First-principles data

We ran r²SCAN on ordered ZrGe0.5Si0.5 (P21/m) and found that its colour CIELAB (L*) is 75, its colour CIELAB (a*) is 0.00, its colour CIELAB (b*) is 2 and its colour CIELAB (C*) is 2.
We ran r²SCAN on RhAg8 (I4/mmm) and found that its colour CIELAB (L*) is 89, its colour CIELAB (a*) is -1, its colour CIELAB (b*) is 6 and its colour CIELAB (C*) is 6.
When Pd6Ge2S (P-62m) is calculated with r²SCAN, the colour CIELAB (L*) is 80, the colour CIELAB (a*) is 3, the colour CIELAB (b*) is 4 and the colour CIELAB (C*) is 5.
We ran r²SCAN on Nb6RuAl (Pm-3) and found that its colour CIELAB (L*) is 85, its colour CIELAB (a*) is 1, its colour CIELAB (b*) is 4 and its colour CIELAB (C*) is 5.
We ran r²SCAN on BiPtS (P213) and found that its colour CIELAB (L*) is 74, its colour CIELAB (a*) is 0.00, its colour CIELAB (b*) is 3 and its colour CIELAB (C*) is 3.
When InGa3Sn3 (R-3) is calculated with r²SCAN, the colour CIELAB (L*) is 93, the colour CIELAB (a*) is 0.00, the colour CIELAB (b*) is 0.00 and the colour CIELAB (C*) is 1.
When ScZr2ZnN (P4/mmm) is calculated with r²SCAN, the colour CIELAB (L*) is 76, the colour CIELAB (a*) is 0.00, the colour CIELAB (b*) is -6 and the colour CIELAB (C*) is 6.
We ran r²SCAN on ZrNb2Ru3 (Cmmm) and found that its colour CIELAB (L*) is 79, its colour CIELAB (a*) is -1, its colour CIELAB (b*) is -3 and its colour CIELAB (C*) is 3.
When SrIr6SiAs3 (P-6m2) is calculated with r²SCAN, the colour CIELAB (L*) is 76, the colour CIELAB (a*) is -3, the colour CIELAB (b*) is 0.00 and the colour CIELAB (C*) is 3.
When CrPt2Cu (P4/mmm) is calculated with r²SCAN, the colour CIELAB (L*) is 83, the colour CIELAB (a*) is 0.00, the colour CIELAB (b*) is 1 and the colour CIELAB (C*) is 1.
When CaLaPd4Ga2 (P-6m2) is calculated with r²SCAN, the colour CIELAB (L*) is 74, the colour CIELAB (a*) is 9, the colour CIELAB (b*) is 7 and the colour CIELAB (C*) is 11.
When Cu2ZnAl (P4/mmm) is calculated with r²SCAN, the colour CIELAB (L*) is 82, the colour CIELAB (a*) is -2, the colour CIELAB (b*) is -3 and the colour CIELAB (C*) is 4.